Simulation summary

formula, space group, method, remark, ΔHf [eV atom⁻¹]
monoclinic La₂NiO₃(O₂), Cc, r2SCAN+U, -, -2.7
HfTi2NbN4, P3m1, DFT (LDA), -, -2.0
orthorhombic magnesium mercury zinc telluride (MgHgZn₃Te₅), Imm2, DFT-PBEsol, -, -0.4
hexagonal intermetallic BaRh₂Zn₃, P6/mmm, DFT (r2SCAN), -, -0.4
trigonal intermetallic Ru₂Mn, P3̄m1, hybrid DFT (HSE06), not the ground state; doubtful: it includes the strain energy of another functional's geometry, 0.3
trigonal cesium sodium technetium fluoride (CsNaTcF₆), P3̄1c, DFT (r2SCAN), -, -2.8
monoclinic yttrium gallium tungsten oxide (Y₁₁GaW₁₂O₄₈), Cm, r2SCAN+U, -, -2.8
rhombohedral silver neptunium iodide (Ag₃NpI₈), R3̄m, r2SCAN+rVV10, -, -0.6